Task: estimate the PET-MAD-S 1.6 (machine-learned potential) result for α-germanium telluride.
Answer: cell volume (hexagonal axes, Z = 3) 167.1 Å³

Task: estimate the DFT-r2SCAN result for Y3Rh2Au3 in P-62m.
Answer: volume of the conventional unit cell (8 atoms) 165.8 Å³